Computed values

Q: What does SevenNet-l3i5 (machine-learned potential) give for Mo3Rh2Pt (space group P3m1) (remark: without LO-TO splitting)?
A: The ω_max(Γ) is 237 cm⁻¹.

Q: What does HSE give for ZrIrAuIn (space group #216) (remark: without LO-TO splitting)?
A: The ω_max(Γ) is 169 cm⁻¹.